{"compound": "La3(TeO6)(BO3)", "space_group": "P63", "system": "electrons", "method": "r²SCAN+SOC", "absolute Seebeck coefficient S(T = 300 K) at doping level N = 1e+18 cm⁻³ [μV/K]": -519, "absolute Seebeck coefficient S(T = 300 K) at doping level N = 1e+19 cm⁻³ [μV/K]": -323, "absolute Seebeck coefficient S(T = 300 K) at doping level N = 1e+20 cm⁻³ [μV/K]": -146, "absolute Seebeck coefficient S(T = 300 K) at doping level N = 1e+21 cm⁻³ [μV/K]": -50}
{"compound": "YBiO4", "space_group": "C2/c", "system": "holes", "method": "r²SCAN+SOC", "remark": "The undoped crystal's own electrons and holes change the coefficient by 10 μV/K or more up to 10¹⁸ per cm³ at 900 K, and the second set's often at heavier doping and lower temperature too. Those values hang on the gap, and on giving electrons and holes the same relaxation time. r2SCAN usually makes a gap too narrow. HSE06 gives these bands a gap of 2.27 eV", "absolute Seebeck coefficient S(T = 300 K) at doping level N = 1e+18 cm⁻³ [μV/K]": 665, "absolute Seebeck coefficient S(T = 300 K) at doping level N = 1e+19 cm⁻³ [μV/K]": 467, "absolute Seebeck coefficient S(T = 300 K) at doping level N = 1e+20 cm⁻³ [μV/K]": 275, "absolute Seebeck coefficient S(T = 300 K) at doping level N = 1e+21 cm⁻³ [μV/K]": 121}
{"compound": "Ge4SiS6", "space_group": "Cc", "system": "conduction electrons", "method": "HSE06+SOC", "absolute Seebeck coefficient S(T = 300 K) at doping level N = 1e+18 cm⁻³ [μV/K]": -575, "absolute Seebeck coefficient S(T = 300 K) at doping level N = 1e+19 cm⁻³ [μV/K]": -377, "absolute Seebeck coefficient S(T = 300 K) at doping level N = 1e+20 cm⁻³ [μV/K]": -184, "absolute Seebeck coefficient S(T = 300 K) at doping level N = 1e+21 cm⁻³ [μV/K]": -51}
{"compound": "AgInO(SeO4)", "space_group": "C2/c", "system": "holes", "method": "HSE06+SOC", "absolute Seebeck coefficient S(T = 300 K) at doping level N = 1e+18 cm⁻³ [μV/K]": 647, "absolute Seebeck coefficient S(T = 300 K) at doping level N = 1e+19 cm⁻³ [μV/K]": 449, "absolute Seebeck coefficient S(T = 300 K) at doping level N = 1e+20 cm⁻³ [μV/K]": 255, "absolute Seebeck coefficient S(T = 300 K) at doping level N = 1e+21 cm⁻³ [μV/K]": 87}
{"compound": "Ba2PbUO6", "space_group": "Fm-3m", "system": "hole-type charge carriers", "method": "r²SCAN+SOC", "remark": "The undoped crystal's own electrons and holes change the coefficient by 10 μV/K or more up to 10¹⁸ per cm³ at 900 K, and the second set's often at heavier doping and lower temperature too. Those values hang on the gap, and on giving electrons and holes the same relaxation time. r2SCAN usually makes a gap too narrow. HSE06 gives these bands a gap of 2.46 eV", "absolute Seebeck coefficient S(T = 300 K) at doping level N = 1e+18 cm⁻³ [μV/K]": 712, "absolute Seebeck coefficient S(T = 300 K) at doping level N = 1e+19 cm⁻³ [μV/K]": 514, "absolute Seebeck coefficient S(T = 300 K) at doping level N = 1e+20 cm⁻³ [μV/K]": 319, "absolute Seebeck coefficient S(T = 300 K) at doping level N = 1e+21 cm⁻³ [μV/K]": 141}
{"compound": "BaLu2O4", "space_group": "Pnma", "system": "holes", "method": "r²SCAN+SOC", "absolute Seebeck coefficient S(T = 300 K) at doping level N = 1e+18 cm⁻³ [μV/K]": 662, "absolute Seebeck coefficient S(T = 300 K) at doping level N = 1e+19 cm⁻³ [μV/K]": 465, "absolute Seebeck coefficient S(T = 300 K) at doping level N = 1e+20 cm⁻³ [μV/K]": 274, "absolute Seebeck coefficient S(T = 300 K) at doping level N = 1e+21 cm⁻³ [μV/K]": 108}
{"compound": "RhSbS4", "space_group": "C2/m", "system": "hole-type charge carriers", "method": "r²SCAN+SOC", "remark": "The undoped crystal's own electrons and holes change the coefficient by 10 μV/K or more up to 10¹⁸ per cm³ at 900 K, and the second set's often at heavier doping and lower temperature too. Those values hang on the gap, and on giving electrons and holes the same relaxation time. r2SCAN usually makes a gap too narrow. HSE06 gives these bands a gap of 1.69 eV", "absolute Seebeck coefficient S(T = 300 K) at doping level N = 1e+18 cm⁻³ [μV/K]": 700, "absolute Seebeck coefficient S(T = 300 K) at doping level N = 1e+19 cm⁻³ [μV/K]": 502, "absolute Seebeck coefficient S(T = 300 K) at doping level N = 1e+20 cm⁻³ [μV/K]": 308, "absolute Seebeck coefficient S(T = 300 K) at doping level N = 1e+21 cm⁻³ [μV/K]": 137}
{"compound": "BiTeSe", "space_group": "C2/m", "system": "hole-type charge carriers", "method": "r²SCAN+SOC", "remark": "The undoped crystal's own electrons and holes change the coefficient by 10 μV/K or more up to 10¹⁹ per cm³ at 300 K, up to 10²⁰ at 600 K and up to 10²⁰ at 900 K, and the second set's often at heavier doping and lower temperature too. Those values, of which some even have their sign reversed, hang on the gap, and on giving electrons and holes the same relaxation time. r2SCAN usually makes a gap too narrow. HSE06 gives these bands a gap of 0.04 eV", "absolute Seebeck coefficient S(T = 300 K) at doping level N = 1e+18 cm⁻³ [μV/K]": 135, "absolute Seebeck coefficient S(T = 300 K) at doping level N = 1e+19 cm⁻³ [μV/K]": 250, "absolute Seebeck coefficient S(T = 300 K) at doping level N = 1e+20 cm⁻³ [μV/K]": 152, "absolute Seebeck coefficient S(T = 300 K) at doping level N = 1e+21 cm⁻³ [μV/K]": 54}